First-principles data

Hg3BeS4 (space group I-42m, tetragonal) by r²SCAN -> vibrational entropy (50 K) 70.4 J/(mol K), vibrational entropy (100 K) 132.0 J/(mol K), vibrational entropy (200 K) 227.2 J/(mol K), vibrational entropy (298 K) 295.2 J/(mol K), vibrational entropy (600 K) 426.4 J/(mol K), vibrational entropy (1000 K) 526.4 J/(mol K)
Ni(NO3)2·2H2O (space group P21/c, monoclinic) by r2SCAN+U+rVV10 -> vibrational entropy (50 K) 15 J/(mol K), vibrational entropy (100 K) 58 J/(mol K), vibrational entropy (200 K) 148 J/(mol K), vibrational entropy (298 K) 222 J/(mol K), vibrational entropy (600 K) 393 J/(mol K), vibrational entropy (1000 K) 546 J/(mol K)